Calculated properties

Task: estimate the r²SCAN result for La₄Ga₂Si₃Ge₃ (C2).
Answer: cell volume 551.0 Å³ and number of formula units Z 2